First-principles data

V₃CrP₄ (Pm, no. 6) | PET-MAD-S 1.6 (machine-learned potential) | volume of the unit cell: 103.4 Å³ | number of atoms in the cell: 8
CdZn3S4 (P-43m) | r2SCAN+rVV10 | volume of the unit cell: 165.3 Å³ | number of atoms in the cell: 8 | volume per atom: 20.66 Å³
chalcopyrite cadmium silicon diarsenide | DFT (PBEsol) | volume of the unit cell (Z = 4): 379.2 Å³ | volume per atom: 23.70 Å³
YSrAsS (R3m, no. 160) | r2SCAN meta-GGA | volume of the unit cell (hexagonal axes, 12 atoms): 315.7 Å³ | volume per atom: 26.31 Å³